DFT results

Calculations on tetragonal Ba2Ga3MnPt4 (P-4m2) with DFT (r2SCAN) yield an absolute local spin moment on Mn including SOC of 4.11 μB.
With DFT (r2SCAN), we obtain for SrAgIn2 (Cmcm) an elastic modulus c44 of 23.3 GPa, an elastic modulus c55 of 42.4 GPa and an elastic modulus c66 of 16.8 GPa.
Calculations on Zn5SeS4 (I-4m2) with DFT (r2SCAN) yield a first-order pressure coefficient of the electronic gap of 58.8 meV/GPa, a calculated volume deformation potential of the band gap aV of -4.46 eV, a calculated volume deformation potential of the minimum direct band gap of -4.46 eV and a bulk modulus of elasticity of 75.7 GPa.
Calculations on monoclinic BCl18Rb4Zr6 (C2/m) with r²SCAN+rVV10 yield a conduction-band effective mass of 50.00 m₀.
Calculations on monoclinic K5NpS6 (C2/m) with r²SCAN+rVV10 yield a ΔE_hull of 122 meV atom⁻¹, an E_coh of 3.65 eV atom⁻¹, a theoretical density of 3.05 g/cc and a heat of formation with spin-orbit effects included of -1.344 eV atom⁻¹.
With DFT (r2SCAN), we obtain for monoclinic Ag2F8Mg3 (C2/m) a first-order pressure coefficient of the electronic gap of -4.4 meV/GPa, a calculated volume deformation potential of the band gap aV of 0.28 eV, a calculated volume deformation potential of the minimum direct band gap of 0.02 eV and a bulk modulus of elasticity of 62.8 GPa.
Calculations on tetragonal LaNbO6Sr2 (I4/m) with DFT (PBEsol) yield a lowest zone-center optical phonon frequency (negative if imaginary) of -129.2 1/cm, an average electronic part of the relative permittivity of 4.746, a static refractive index n(0) averaged over directions of 2.179 and a ne − no of 0.035.
Calculations on orthorhombic GaInO5Ti (Pnma) with r²SCAN+U yield an average volume per atom of 11.0 Å³ per atom.
Calculations on the (100) surface of KHSe3 (P-1) (6.3 Å film) with DFT-LDA (remark: doubtful: it includes the strain energy of another functional's geometry) yield a surface formation energy of 0.26 J m⁻².
Calculations on monoclinic F24Fe2MnPb8 (P21/c) with r²SCAN+U yield a Curie–Weiss temperature of -206 K.
Calculations on monoclinic NpSb2Se6Tl3 (C2/m) with r²SCAN+rVV10 shifted to the HSE06 gap yield a refractive index at 589 nm for light polarized at 45° to b of 4.53, a refractive index at 589 nm in another direction 45° from the b axis of 4.56 and an index of refraction at 27° to the a-axis for a wavelength of 589 nm of 4.75.
Calculations on brannerite-type copper metavanadate (C2/m) with r²SCAN+U yield an average volume per atom of 11.0 Å³ per atom.
Calculations on BeHgZn2Te4 (I-4) with hybrid DFT (HSE06) yield a formation energy of -0.48 eV atom⁻¹.
With r²SCAN+U+rVV10, we obtain for CuFe(CO3)2 (P21) a largest local moment of 3.46 μB, a volume magnetization μ0M of 0.00 T and a magnetic energy difference ΔE = E_other − EFM (lowest-energy other order) of -7 meV per magnetic atom.
With r²SCAN+rVV10, we obtain for monoclinic F8OSb2 (C2/m) a ΔE_hull of 77 meV atom⁻¹, an E_coh of 3.66 eV atom⁻¹, a theoretical density of 3.94 g/cc and a heat of formation with spin-orbit effects included of -2.235 eV atom⁻¹.
Calculations on monoclinic Ag2SY6 (P21/c) with DFT (r2SCAN) yield a formation energy of -0.63 eV atom⁻¹.
Calculations on Ba4Au3Br (Cmmm) with DFT (r2SCAN) yield a ρλ along the worst axis of 80.1 ×10⁻¹⁶ Ω m².
Calculations on WAs2 (C2/m) with hybrid DFT (HSE06) yield an average DOS within approximately ±0.4 eV of the Fermi level of 0.292 states/eV per atom.
With r²SCAN+rVV10, we obtain for Sb-121 Mossbauer data on orthorhombic CdPSbSr2 (Cmc21) an isomeric shift of Sb referred to InSb of 1.09 mm/s, a nuclear quadrupole coupling constant of antimony of 9.56 mm/s, a principal component of the electric field gradient at the antimony site of -21.8 ×10²¹ V/m² and a Sb-site field-gradient asymmetry parameter of 0.70.
With r²SCAN+rVV10, we obtain for wurtzite mercuric telluride (P63mc) a formation energy of -0.15 eV atom⁻¹. Experiment gives HgTe (F-43m) a formation enthalpy of -33.89 kJ/mol.
With DFT (r2SCAN), we obtain for trigonal AlFeH6K (P312) a conduction-band density-of-states effective mass of 2.4 m₀, a Nc at 300 K of 9.2e+19 per cm³, an energy distance from the lowest conduction band to the next of 1.54 eV, a mh of 12 m₀, a m*_DOS,h of 18 m₀ and a hole effective density of states (Nv) at 300 K of 1.9e+21 per cm³.
Calculations on cubic K2MgNpO6 (Fm-3m) with DFT (r2SCAN) yield a Drude plasma frequency of 0.84 eV, a root-mean-square Fermi velocity of 0.55 ×10⁵ m/s, a figure of merit ρ0λ of 41.5 ×10⁻¹⁶ Ω m² and a transport spin polarization of -100 %.
With DFT (r2SCAN), we obtain for rhombohedral ordered ZnSe0.5S0.5 (R3m) a highest linear electro-optical (Pockels) coefficient of 2.45 pm/V, a (n³r)_max of 35.1 pm/V and a maximum n³r/ε with ε along the applied field of 3.89 pm/V.
With DFT (r2SCAN), we obtain for monoclinic As4CrFe3 (Pm) a density of electronic states at εF of 0.52 per eV per atom.